DFT results

| Compound | Space group | System | Functional | E$_{surf}$ [J/m2] |
|---|---|---|---|---|
| orthorhombic LuZr$_{2}$NiPt$_{2}$Sn$_{2}$Bi(310) slab | C222$_{1}$ | no spin | DFT (r2SCAN) | 1.67 |